First-principles data

DFT-r2SCAN run on ScZr2NbGa2 (P-3m1) finished: ΔEf = -0.46 eV atom⁻¹
rev-vdW-DF2 run on NbMo2ReTe8 (Pmm2) finished: ΔEf = -0.25 eV atom⁻¹